{"formula": "Al2C3N6", "sg": "R-3c", "case": "interstitial Al (Al(i))", "xc": "r2SCAN with HSE06 band edges", "trap level E_t − E_v (+/-) [eV]": 3.03, "trap depth E_c − E_t (+/-) [eV]": 1.15}